Compound; Symmetry; Method; Result
CmHBr2; P6_3/mmc; r2SCAN+rVV10; "one-dimensional rms displacement of Cm at 0 K 0.030 Å; one-dimensional rms displacement of H atoms at 0 K 0.131 Å; one-dimensional rms displacement of Br atoms at 0 K 0.045 Å"
LaYO2Te; I4mm; DFT-r2SCAN; "one-dimensional rms displacement of La atoms at 0 K 0.033 Å; one-dimensional rms displacement of Y atoms at 0 K 0.037 Å; one-dimensional rms displacement of O atoms at 0 K 0.055 Å; one-dimensional rms displacement of Te atoms at 0 K 0.042 Å"
Ga2Te3 (gallium(III) telluride); I4_1md; r2SCAN+rVV10; "one-dimensional rms displacement of Ga atoms at 0 K 0.048 Å; one-dimensional rms displacement of Te atoms at 0 K 0.046 Å"
CaAg2ZnF8; P-1; DFT-r2SCAN; "one-dimensional rms displacement of Ag atoms at 0 K 0.040 Å; one-dimensional rms displacement of Ca atoms at 0 K 0.053 Å; one-dimensional rms displacement of Zn atoms at 0 K 0.044 Å; one-dimensional rms displacement of F atoms at 0 K 0.072 Å"